First-principles data

crystal, symmetry, theory, result
monoclinic BaFe2Se3, "Pm, #6", r2SCAN+rVV10, spacing between the uppermost valence band and the next one of like spin 0.10 eV
trigonal Ba3CaOs2O9, "P-3m1, #164", r2SCAN, spacing between the uppermost valence band and the next one of like spin 0.06 eV
trigonal KMgNiAtO6, "P312, #149", r2SCAN+U, spacing between the uppermost valence band and the next one of like spin 0.00 eV
orthorhombic MgFeInO4, "Imma, #74", r2SCAN+U, spacing between the uppermost valence band and the next one of like spin 0.09 eV
monoclinic Tl2PaI2Cl4, "C2/m, #12", r2SCAN+rVV10, spacing between the uppermost valence band and the next one of like spin 1.94 eV; energy separation between the spin-up and spin-down valence-band maxima 1.96 eV
tetragonal Tl2OsCl6, "I4/mmm, #139", r2SCAN+rVV10, spacing between the uppermost valence band and the next one of like spin 0.44 eV
monoclinic Cs2UI5Br, "Cm, #8", r2SCAN+U, spacing between the uppermost valence band and the next one of like spin 0.00 eV
rhombohedral Cs3Ce3ThTe8, "R-3m, #166", r2SCAN+rVV10, spacing between the uppermost valence band and the next one of like spin 0.00 eV; energy separation between the spin-up and spin-down valence-band maxima 0.85 eV